We ran GGA-PBEsol on PtRh3 intermetallic (Pm-3m) and found that its density of states within about 0.2 eV of the Fermi level is 1.530 states/eV per atom, its mean Fermi velocity is 4.205 10⁵ m/s, its Drude plasma energy (mean over directions) is 9.399 eV and its resistivity times mean free path, ρλ (mean over directions) is 3.302 10⁻¹⁶ Ω m².
We ran SG4 on Pd3Au3Cu3In2Sn (P-1) and found that its density of states within about 0.4 eV of the Fermi level is 0.373 states/eV per atom and its energy of mixing from PdAuCuIn and PdAuCuSn in the Pmmm structure is -0.653 meV/atom.
When hole carriers in ThOSe (P4/nmm) is calculated with HSE06 with spin–orbit coupling, the highest power factor over relaxation time (300 K) is 3.8 ×10¹⁰ W/(m K² s), the highest power factor over relaxation time (600 K) is 13 ×10¹⁰ W/(m K² s) and the highest power factor over relaxation time (900 K) is 23 ×10¹⁰ W/(m K² s).
When the chromium thorium selenide CrThSe3 (Pnma) is calculated with HSE, the calculated least direct gap is 1.83 eV and the calculated band gap with spin-orbit coupling is 1.62 eV.
When the copper rhodium selenide CuRhSe2 (R-3m) is calculated with r²SCAN, the gap slope with pressure is -15.0 meV/GPa, the calculated gap slope with log volume is 1.25 eV, the calculated least direct gap slope with log volume is 0.55 eV and the hydrostatic bulk modulus is 83.2 GPa.
We ran r2SCAN with spin–orbit coupling on Ag2TiTeO6 (R3) (remark: The undoped crystal's own electrons and holes change the coefficient by 10 μV/K or more up to 10¹⁸ per cm³ at 900 K, and the second set's often at heavier doping and lower temperature too. Those values hang on the gap, and on giving electrons and holes the same relaxation time. r2SCAN usually makes a gap too narrow. HSE06 gives these bands a gap of 2.41 eV) and found that its undoped Seebeck coefficient (900 K) is -580 μV/K.
We ran r2SCAN+rVV10 on Li2AgVS4 (P-42m) and found that its field gradient Vzz (V) is 1.38 ×10²¹ V/m², its field gradient's asymmetry (V) is 0.00, its quadrupole coupling size (V) is 1.73 MHz, its highest NQR line (V) is 0.371 MHz, its field gradient Vzz (S) is 3.91 ×10²¹ V/m² and its field gradient's asymmetry (S) is 0.83.
We ran r²SCAN on SrAlSbO5 (C2/c) and found that its mean electron mass is 0.44 m_e.